InPt2Se3 (space group P-3m1) by r2SCAN+rVV10, for the best-conducting or the mean polarisation -> energy of the lowest plasmon for the best-conducting or the mean polarisation 20.16 eV
NiScP (space group P-6m2) by r2SCAN, for the best-conducting or the mean polarisation -> energy of the lowest plasmon for the best-conducting or the mean polarisation 18.43 eV